Calculated properties

rock-salt ZnO (Fm-3m), -1% uniaxial strain along [111] by HSEsol => theoretical bandgap 2.65 eV [measured: unstrained ZnO (hexagonal): band gap = 3.3 eV (4 K, direct)]
Sr2BiInO6 (P21/c) by r2SCAN => rms displacement u_rms of Sr along [100] at T = 298 K 0.086 angstrom, square root of the b-axis mean-square displacement of Sr at 298 K 0.086 angstrom, rms displacement of Sr along c at 298 K 0.087 angstrom, rms displacement u_rms of Bi along [100] at T = 298 K 0.058 angstrom, square root of the b-axis mean-square displacement of Bi at 298 K 0.057 angstrom, rms displacement of Bi along c at 298 K 0.057 angstrom
Ge5Si2C (Cmm2), at 4 GPa by PET-OMat-S (machine-learned potential) => lowest Γ-point phonon frequency excluding acoustic modes (imaginary reported as negative) 80.91 cm^-1
InSiSe3 (P-31m), electrons by HSE06 with spin–orbit coupling => absolute Seebeck coefficient S(T = 300 K) at doping level N = 1e+18 cm⁻³ -255 uV/K, absolute Seebeck coefficient S(T = 300 K) at doping level N = 1e+19 cm⁻³ -95 uV/K, absolute Seebeck coefficient S(T = 300 K) at doping level N = 1e+20 cm⁻³ -49 uV/K
Sr2RhPt3In4 (P-4m2) by r2SCAN => In 5p PDOS per atom integrated over occupied states 2.2, centre of gravity of the occupied In 5p states with respect to the Fermi energy -3.00 eV
KNiRhF6 (Imma) by r²SCAN+U => electron effective mass me* along the b direction 1.2 m₀
Ba2AgSn7 (P-4m2) by r2SCAN => absorption cross section per particle volume (C_abs/V) for a small sphere immersed in water, 400 to 700 nm 13 μm²/μm³, absorption cross section per particle volume (C_abs/V) for a small sphere immersed in water, 700 to 1350 nm 3.8 μm²/μm³
Sc2RuSi2 (P4/mbm) by r2SCAN => Sc 3d PDOS at EF (states/eV/Sc atom) 0.56, Ru 4d PDOS at EF (states/eV/Ru atom) 0.68, Si 3p PDOS at EF (states/eV/Si atom) 0.12
Ca3NbN3 (Cmcm) by r²SCAN shifted to the HSE06 gap => refractive index extrapolated to infinite wavelength 3.11, electronic contribution to the dielectric constant 9.64, Δn (long-wavelength limit) 1.616, birefringence at 589 nm 1.493, energy at which direct absorption first reaches 1 per micrometre 1.20 eV
TaCu2 (P6/mmm) by HSE06 (remark: without LO-TO splitting) => highest-frequency Γ mode without LO–TO splitting 242 cm^-1
Ag6TeO6 (R-3) by HSE06 with spin–orbit coupling => Seebeck tensor component Saa at 900 K without doping -415 uV/K, undoped c-axis Seebeck coefficient at 900 K -492 uV/K
NbFe4Sn (F-43m) by r2SCAN => avg. Bader charge (Nb) 0.91 e, avg. Bader charge (Fe) -0.19 e, avg. Bader charge (Sn) -0.13 e